Simulation summary

When BaTe3 (P-421m) (element: Te) is calculated with r2SCAN, with a core hole, the mean EB(Te 3d5/2) with the core hole included is 572.09 eV and the maximum Te 3d5/2 BE difference between sites is 1.14 eV.